When Sc2Cu5Al5 [Pmmm] is calculated with DFT (r2SCAN), the unit cell volume is 181.8 Å³, the number of atoms in the cell is 12 and the volume per atom is 15.15 Å³.
We ran optB86b-vdW on TaI4Br [C2/m] and found that its unit cell volume is 904.8 Å³ and its number of atoms in the cell is 24.